Computed values

| formula | symmetry | case | theory | remark | result | measured |
|---|---|---|---|---|---|---|
| CuAl5 | - | film, in (110) orientation,, about 9 Å thick ({111} on the underlying cubic axes) | PBEsol | doubtful | average DOS within approximately ±0.2 eV of the Fermi level 0.456 states/eV per atom | - |
| Rb2FeF5 | P4/mmm | - | HSE06 | - | calculated min. direct gap 4.88 eV | - |
| zinc diarsenide | I4_122 | - | TASK | - | calculated smallest direct gap 1.664 eV | ZnAs2 (P21/c): band gap = 0.92 eV |
| Xe | P63/mmc | at 2 GPa | r2SCAN+D3(BJ) | - | calculated smallest direct gap 7.134 eV | Xe (fcc, Fm-3m) at ambient pressure: band gap = 9.3 eV |
| C8H8O6Zn | C2/c | - | HSE06 | - | calculated band-gap energy 4.50 eV | - |
| (10-17) ordered CaSe0.5S0.5 surface | R-3m | outermost layer half a plane of S, subsurface Ca, from the bulk band edges | r2SCAN | - | VBM depth below vacuum 5.28 eV | - |
| K2BiSbO4 | C2 | - | PBEsol | - | atomic volume 18.6 Å^3/atom | - |
| MgCuP | P4/nmm | - | r2SCAN | - | B/G ratio 2.02; longitudinal sound velocity 6.14 km s⁻¹; transverse sound velocity 3.36 km s⁻¹; average elastic wave velocity vm 3.74 km s⁻¹; Debye temperature TD 452 K; κ_min 1.2 W/(m K) | - |
| Ca2Pd5P2 | P4/mmm | - | r2SCAN | - | shear modulus G 49.8 GPa; modulus of elasticity in tension 131 GPa; lateral contraction ratio ν 0.32; density 7.46 g/cm³; B 119 GPa; universal anisotropy 0.22 | - |
| TlCuCr4Se8 | F-43m | - | r2SCAN | - | DOS at EF 0.066 per eV per atom | - |
| gallium(III) sulfide | Imm2 | Mg-on-Ga substitution | r2SCAN with HSE06 band edges | - | (-1/0) acceptor level above the valence band 0.83 eV; (-1/0) acceptor level below the conduction band 1.75 eV | - |
| C4H10Cl2FeN2 | C2/c | - | r2SCAN+rVV10 | - | energy above the ground-state hull 138 meV per atom; E_coh 4.10 eV/atom; density 1.86 g/cm³ | - |